Calculations on Al9Sb5Te6 [Pmm2, no. 25] (temperature: 300) with Boltzmann equation in the hybrid HSE06 yield an average lattice thermal conductivity at 300 K from the Boltzmann transport equation (HSE06) of 5.07 W/m-K, a HSE06 Boltzmann-transport lattice thermal conductivity κl along the poorest-conducting direction at 300 K of 2.25 W/m-K, a lattice thermal conductivity anisotropy ratio κ_max/κ_min at 300 K (BTE, HSE06) of 4.12, a mode-averaged relative phonon linewidth ⟨Γ/ω⟩ (HSE06 + BTE, 300 K) of 0.62 % and a κC/(κP + κC) at 300 K (phonon BTE, HSE06) of 1.61 %.